Calculated properties

We ran DFT (PBEsol) on TaW$_3$B$_4$ [Cm] and found that its unit cell volume (16 atoms) is 167.4 Å³.